{"formula": "AgBi2RhO6", "sg": "R3", "xc": "r²SCAN", "mean Ag Bader volume [Å³]": 18.2, "mean Bi Bader volume [Å³]": 16.5, "mean Rh Bader volume [Å³]": 11.4, "mean O Bader volume [Å³]": 13.0}
{"formula": "C28H20N2O4", "sg": "P-1", "xc": "r2SCAN+rVV10", "average Bader charge of C [e]": 0.18, "average Bader charge of H [e]": 0.07, "average Bader charge of O [e]": -1.20, "average Bader charge of N [e]": -0.82}